DFT results

| Compound | Space group | Functional | Remark | Magnetic moment per formula unit [μB] |
|---|---|---|---|---|
| chalcopyrite zinc germanium arsenide | #122 | r2SCANh | - | 0.00 |
| Ag2Na3Cl6 | #166 | r2SCAN+rVV10 | - | 1.00 |
| Pd2CoMn | #47 | revPBE | another spin order may be lower | 6.39 |
| MgAgLaSe3 | #38 | r2SCAN+rVV10 | - | 0.00 |
| Ca2OBr2 | P21/m | r²SCAN | - | 0.00 |
| AcTeS | #139 | r²SCAN | - | 0.00 |
| Ba12P6N | R-3 | r2SCAN+rVV10 | - | 2.91 |
| Cd2Zr5Th | #123 | r2SCAN+rVV10 | - | 0.00 |
| Gd2S2Te | #164 | PBEsol | other calculations of this phase find no net moment | 14.0 |
| calcium selenite | #14 | r2SCAN+rVV10 | - | 0.00 |
| SnLiS2 | #166 | r2SCAN+rVV10 | - | 0.00 |
| AlMn2V | #221 | PBE | doubtful; another spin order may be lower | 1.98 |
| LiGeBr3 | #148 | r2SCAN+rVV10 | - | 0.00 |
| TcLa2O6 | #14 | r²SCAN | - | 1.00 |
| Nb5Cr3Se20 | #1 | r2SCAN+rVV10 | - | 0.00 |
| CdSc3N | #221 | PBEsol | - | 0.00 |
| thallium bismuth sulfide | #166 | r2SCAN+rVV10 | - | 0.00 |
| GaNi3CaLi | #186 | PBE | - | 0.00 |
| Fe2NbMn3 | #123 | PBEsol | another spin order may be lower | 7.03 |
| FeLiS2 | #12 | rSCAN | - | 0.00 |
| ZnBiO2I | #99 | PBE | - | 0.00 |
| Ga2MgGeP4 | #121 | r²SCAN | - | 0.00 |
| MnCu14Ge | P4/mmm | r²SCAN | another spin order may be lower | 4.37 |
| Cd7Al5Mn2 | #5 | TASK | another spin order may be lower | 6.60 |
| Co3Ru | #187 | r²SCAN | other calculations of this phase find no net moment | 5.18 |
| Sc5Cr | Cmmm | LDA | not the ground state | 3.23 |
| UHgBr6 | #2 | r2SCAN+U | - | 0.00 |
| Fe4WB2P | #140 | r²SCAN | - | 0.00 |
| Cr2Ni3O6 | #12 | r2SCAN+U | - | 0.00 |
| Co3Cu2O5 | #156 | r2SCAN+U | - | 0.00 |
| LiSbO2 | #15 | optB86b-vdW | - | 0.00 |
| CeIn2As2 | #164 | PBEsol | another spin order may be lower | 1.13 |